First-principles data

## Li3PtGe [No. 174]
r2SCAN results
unit cell volume (Z = 1): 76.15 Å³
volume per atom: 15.23 Å³

## Cu2Al9 [No. 14]
EAM (force field) results
unit cell volume: 340.0 Å³
number of formula units Z: 2

## Cu2InGaW4O16 [C2]
CHGNet 0.3.0 (machine-learned potential) results
unit-cell volume: 567.6 Å³
number of formula units Z: 2
volume per atom: 11.82 Å³

## Ag4Sn [No. 87]
r2SCAN results
cell volume: 184.7 Å³
number of atoms in the cell: 10

## NaSbF6 [No. 148]
PBE results
cell volume (hexagonal axes, 24 atoms): 438.7 Å³

## RbWBr6 [No. 166]
PBEsol results
volume of the conventional unit cell (hexagonal axes): 765.4 Å³
number of atoms in the cell: 24

## YNiSi2 [No. 63]
PBEsol results
cell volume: 255.4 Å³
number of atoms in the cell: 16

## CdI2-type MgI2 [P-3m1]
OFR2 results
unit-cell volume (Z = 1): 102.3 Å³
volume per atom: 34.09 Å³

## Fe8H [No. 119]
r2SCAN results
volume of the unit cell: 192.4 Å³
number of formula units Z: 2

## ZnHfF6 [P42/m]
r2SCAN results
unit cell volume: 177.4 Å³
number of formula units Z: 2
volume per atom: 11.09 Å³

## Cd3HgSe4 [No. 6]
PET-MAD-S 1.6+D3(BJ) (machine-learned potential) results
unit-cell volume (8 atoms): 228.8 Å³

## ScGe2SbS5 [Cm]
PBEsol results
unit cell volume: 388.4 Å³
number of atoms in the cell: 18

## Y2PS [R-3m]
r2SCAN results
cell volume (hexagonal axes): 265.0 Å³
number of atoms in the cell: 12

## USeO5 [No. 11]
r2SCAN+D3(BJ) results
cell volume: 210.8 Å³
number of atoms in the cell: 14

## YSiTe [No. 62]
r2SCAN results
conventional cell volume: 304.6 Å³
number of formula units Z: 4

## hcp Al
WC results
cell volume V: 33.05 Å³
number of atoms in the cell: 2

## chalcopyrite AgGaSe2 [No. 122]
r2SCAN results
volume of the conventional unit cell: 397.9 Å³
number of formula units Z: 4

## BaCaSn2Te4 [P2/m]
r2SCAN+SOC results
cell volume V: 285.7 Å³
number of formula units Z: 1

## Ti2V3Mn [No. 166]
HSE12 results
cell volume V (hexagonal axes): 249.6 Å³
number of formula units Z: 3
volume per atom: 13.87 Å³

## tetragonal scheelite BiVO4 [No. 88]
SevenNet-l3i5 (machine-learned potential) results
cell volume V (Z = 4): 315.7 Å³

## Ba4GeO3 [No. 63]
r2SCAN results
cell volume V: 775.7 Å³
number of atoms in the cell: 32

## GaAl3SbPAs2 [No. 38]
r2SCAN results
conventional cell volume: 379.6 Å³
number of formula units Z: 2
volume per atom: 23.73 Å³

## BiGa2FeO6 [R3]
MACE-MPA-0 (machine-learned potential) results
remark: not the ground state
volume of the unit cell (hexagonal axes): 347.4 Å³
number of atoms in the cell: 30

## BaSr3O3 [No. 160]
TM results
unit-cell volume (hexagonal axes): 580.4 Å³
number of formula units Z: 3